Q: What does MACE-MPA-0 (machine-learned potential) give for Hg2Zn3Se4Te in R3m?
A: The ΔHf is -0.45 eV atom⁻¹.

Task: estimate the HSE06+D3 result for SbAs3O6 in P21 (temperature: 300).
Answer: κph at 300 K along the most thermally conductive direction, from the BTE at the HSE06 level 3.22 W/m·K, mean phonon thermal conductivity κph at 300 K for isotopically pure material (Boltzmann transport, HSE06) 1.94 W/m·K, τ_4ph⁻¹/τ_tot⁻¹ for heat-carrying phonons at T = 300 K (HSE06, Boltzmann equation) 18.5 %, mean free path above which phonons carry half of the heat at 300 K (Boltzmann transport, HSE06) 14.7 nm, κph(300 K) along a from HSE06 Boltzmann transport calculations 1.60 W/m·K and κ_lat along the b axis at 300 K from the phonon Boltzmann equation in HSE06 1.02 W/m·K

Q: What does r2SCAN+rVV10 give for C28H28Br2Cd2N4O10 in P-1?
A: The ΔHf is -0.36 eV atom⁻¹.

Task: estimate the r2SCAN result for the (111) surface of Hf6Co16Si7 in Fm-3m (terminated by 3 Co over 3 Hf).
Answer: WF 3.97 eV

Task: estimate the r2SCAN result for MnZn2 in P6/mmm.
Answer: Drude plasma energy ħΩ_p 4.09 eV, RMS Fermi velocity 5.53 ×10⁵ m/s, λ × ρ0 17.4 ×10⁻¹⁶ Ω m², plasma frequency along the direction where it is lowest 3.90 eV, largest principal value of ωp 4.45 eV and ρλ product along the best axis 15.5 ×10⁻¹⁶ Ω m²

Task: estimate the r2SCAN + spin-orbit coupling result for Rb5LiSb2 in P63/mmc.
Answer: magnitude of the valence-band spin splitting 0.00 meV, coefficient α of the SOC-induced valence-band spin splitting 0.00 eV Å, spin-splitting energy ΔE (CB) 0.00 meV and CB spin-splitting coefficient α 0.00 eV Å

Q: What does AMSET, without screening, in r2SCAN with spin-orbit coupling give for alpha-Ag3VO4 (temperature: 900, carriers: electrons, doping: 19)?
A: The electron mobility at 900 K (AMSET) is 2 cm² V⁻¹ s⁻¹, the Seebeck coefficient calculated with AMSET at 900 K and an electron concentration of 10¹⁹ cm⁻³ is -529 uV/K and the AMSET-calculated power factor (PF) at 900 K, maximised over electron concentration is 5.3 μW/(cm K²).

Task: estimate the HSE06 result for HfInN2 in P4/nmm (2 + 2 superlattice).
Answer: electronic DOS in a window of about ±0.4 eV centered on the Fermi energy 0.134 states/eV per atom